Calculated properties

Task: estimate the r²SCAN result for MgHf2Ag (P4mm).
Answer: Hf 5d orbital occupancy per atom 3.1, mean energy of the filled hafnium 5d states measured from the Fermi level -1.79 eV, Ag 4d orbital occupancy per atom 9.8 and mean energy of the filled silver 4d states measured from the Fermi level -5.46 eV

Task: estimate the HSE result for the (100) surface of BaFeP (P4/nmm) (13.3 Å film).
Answer: average DOS within approximately ±0.2 eV of the Fermi level 0.489 states/eV per atom

Task: estimate the r2SCAN+U result for Bi5CoFe4O15 (P1).
Answer: saturation magnetisation μ_0M_s 0.037 T

Task: estimate the r²SCAN result for MgHf2P3 (P-3m1).
Answer: single-crystal elastic constant C11 217 GPa, single-crystal elastic constant C12 59.2 GPa, single-crystal elastic constant C13 65.7 GPa, single-crystal elastic constant C33 192 GPa, single-crystal elastic constant C44 71.4 GPa and single-crystal elastic constant C14 17.1 GPa

Q: What does r²SCAN give for BaSbO2Cl (Cmcm, orthorhombic) (absolute temperature 300 K)?
A: The κ_lat is 4.1 W m-1 K-1, the κ_lat without phonon-isotope scattering is 4.1 W m-1 K-1, the κ_lat (grain size 100 nm) is 3.1 W m-1 K-1, the lattice thermal diffusivity is 2.4 mm²/s, the isochoric volumetric heat capacity is 1.71 MJ/(m³ K) and the specific-heat-weighted anharmonic phonon linewidth in percent of frequency is 2.4.

Q: What does r2SCAN+rVV10 give for amorphous Ge25As17Se44Te14 (remark: a learned potential made the glass)?
A: The harmonic heat capacity at 100 K is 0.207 kJ/(kg K), the harmonic heat capacity at 150 K is 0.247 kJ/(kg K), the harmonic heat capacity at 200 K is 0.267 kJ/(kg K), the harmonic heat capacity at 250 K is 0.277 kJ/(kg K), the harmonic heat capacity at 300 K is 0.283 kJ/(kg K) and the harmonic heat capacity at 400 K is 0.290 kJ/(kg K).

Q: What does r²SCAN give for YPtGa5 (P4/mmm, tetragonal) (remark: metallic, and in good metals electrons carry most of the heat)?
A: The Pugh's ratio B/G is 2.17, the longitudinal speed of sound is 4.29 km/s, the transverse elastic wave velocity vt is 2.29 km/s, the average sound velocity is 2.56 km/s, the θ_Debye is 289 K and the minimum lattice thermal conductivity κ_min is 0.71 W m-1 K-1.

Task: estimate the r²SCAN result for SrLa2Au2 (P4/mbm, tetragonal).
Answer: reflectance at a wavelength of 450 nm 52 %, reflectance at a wavelength of 550 nm 59 %, reflectance at a wavelength of 633 nm 63 % and reflectance at a wavelength of 650 nm 62 %

Q: What does r²SCAN give for ZnRuGa (Pmmm, orthorhombic) (at the lattice parameters of MgRuGa)?
A: The lowest zone-center optical phonon frequency (negative if imaginary) is 92.94 cm⁻¹, the λ is 0.325 and the electron mean free path λ (300 K) is 10.10 nm.

Q: What does r²SCAN give for ScZr2Sn (Cmcm, orthorhombic)?
A: The L* is 78, the CIE 1976 a* coordinate is 2, the b* is 3 and the CIE 1976 a,b chroma is 4.

Q: What does r²SCAN give for La2ONCl (C2/m, monoclinic)?
A: The mh* along b is 0.99 mₑ, the hole effective mass along [100] is 3.7 mₑ and the effective mass of holes along c* is 15 mₑ.

Q: What does r²SCAN give for Co8Sn (I4/mmm, tetragonal)?
A: The K0 is 181 GPa.

Task: estimate the r2SCAN shifted to the HSE06 gap result for HfP2S6 (P42/m, tetragonal).
Answer: photon energy hν at the 1 per micron onset of direct absorption 3.09 eV, calculated onset–gap separation (E_onset − E_gap) 0.37 eV, photon energy hν at the 10 per micron onset of direct absorption 3.27 eV, direct optical absorption coefficient α at λ = 589 nm 0.00 per μm and ideal PCE at 0.5 μm absorber thickness (direct transitions only) 3.1 %

Q: What does r²SCAN give for Sc6NbAl5 (Immm, orthorhombic)?
A: The single-crystal elastic constant C44 is 84.7 GPa, the single-crystal elastic constant C55 is 20.2 GPa and the single-crystal elastic constant C66 is 80.1 GPa.

Q: What does r2SCAN+U give for Ca2Co3O8 (P-1, triclinic) (absolute temperature 300 K)?
A: The lattice thermal conductivity κL in the a direction is 20 W m-1 K-1, the lattice thermal conductivity κl in the b direction is 19 W m-1 K-1 and the phonon thermal conductivity parallel to c is 15 W m-1 K-1.

Q: What does GGA-PBEsol give for Ba2PdCu (Amm2, orthorhombic)?
A: The average DOS within approximately ±0.2 eV of the Fermi level is 0.677 states/eV per atom, the mean magnitude of the group velocity on the Fermi surface is 4.067 10⁵ m/s, the Hill shear modulus is 13.37 GPa, the VRH-averaged elastic modulus E is 34.43 GPa, the ħω_p (directional average) is 3.608 eV and the (ρλ)_avg over directions is 18.74 10⁻¹⁶ Ω m².

Q: What does r2SCAN+rVV10 give for Mg(NO3)2·2H2O (P21/c, monoclinic)?
A: The V/N is 9 A^3/atom.

Task: estimate the r²SCAN result for V2Co9Ga (P4/mmm, tetragonal).
Answer: G 85.0 GPa, tensile modulus 224 GPa, negative ratio of transverse to axial strain 0.32, mass density 8.80 g cm⁻³, incompressibility K 205 GPa and universal anisotropic index 4.0

Q: What does r²SCAN give for Chevrel-phase YMo6Se8?
A: The G is 39 GPa and the tensile modulus is 100 GPa.

Q: What does r²SCAN give for MnCmOTe2 (C2/m)?
A: The electric field gradient (EFG) Vzz at oxygen nuclei is 1.89 ×10²¹ V/m², the (Vxx − Vyy)/Vzz at the O site is 0.35, the O quadrupolar coupling constant CQ (absolute value) is 1.17 MHz and the highest zero-field quadrupole resonance frequency of the O nuclei is 0.344 MHz.

Task: estimate the r²SCAN result for Zn11InGa (C2/m, monoclinic).
Answer: PDOS(EF) of zinc 3d orbitals per eV per atom of Zn 0.007, PDOS(EF) of indium 5s orbitals per eV per atom of In 0.14, PDOS(EF) of indium 5p orbitals per eV per atom of In 0.26, PDOS(EF) of gallium 4s orbitals per eV per atom of Ga 0.080 and PDOS(EF) of gallium 4p orbitals per eV per atom of Ga 0.39

Q: What does SOGGA give for Pb2ZrO2Se2 (I4/mmm, tetragonal) ([110] axis strained uniaxially by +2%)?
A: The calculated lowest direct bandgap is 1.548 eV.

Q: What does evGW0@r2SCAN give for Cd3MgSe2S2 (R3m, rhombohedral) (2:2 superlattice)?
A: The calculated band-gap energy is 2.2 eV.

Task: estimate the r²SCAN result for the (100) facet of MnFeB2 (P21/m, monoclinic) (top layer FeB, then MnB).
Answer: WF 4.7 eV